Calculated properties

Formula, Space group, Case, Method, Remark, Result
Ga2LiAsSe2, "I-4m2, No. 119", -, DD-RSH-CAM with spin-orbit coupling, -, calculated band gap 2.1 eV
NaTl2V3F12 (sodium thallium vanadium fluoride), "R-3m, No. 166", -, r²SCAN+U, -, energy above hull 15 meV/atom; density 4.82 g/cm³; formation energy with spin-orbit coupling -2.906 eV/atom
CuAlSnSe4 (copper aluminum tin selenide), "I-4, No. 82", electrons in the conduction band, r²SCAN+SOC, "The undoped crystal's own electrons and holes change the coefficient by 10 μV/K or more up to 10¹⁸ per cm³ at 900 K, and the second set's often at heavier doping and lower temperature too. Those values hang on the gap, and on giving electrons and holes the same relaxation time. r2SCAN usually makes a gap too narrow. HSE06 gives these bands a gap of 1.52 eV", Seebeck coefficient at 300 K (doping 1e+18 per cm³) -285 μV/K; Seebeck coefficient at 300 K (doping 1e+19 per cm³) -122 μV/K; Seebeck coefficient at 300 K (doping 1e+20 per cm³) -87 μV/K; Seebeck coefficient at 300 K (doping 1e+21 per cm³) -38 μV/K
intermetallic Pt2AuIn, "I4/mmm, No. 139", -, r²SCAN, -, volume 17 Å³/atom